{"compound": "Mg2Pd3Ga9", "space_group": "C2/c", "method": "r2SCAN meta-GGA", "energy above hull [meV/atom]": 46, "cohesive energy [eV/atom]": 3.27, "states at Fermi level [per eV per atom]": 0.29, "unenhanced Sommerfeld coefficient [mJ/(mol K²)]": 9.5, "density [g/cm³]": 6.97}